Simulation summary

Calculations on the interface of Hg0.125Mg0.875S0.75Te0.25 with InP, strained to InP (110) with HSE06 with spin–orbit coupling yield a hole barrier from the first layer into the second of -0.659 eV, a calculated first layer's gap of 2.327 eV and a calculated second layer's gap of 1.384 eV.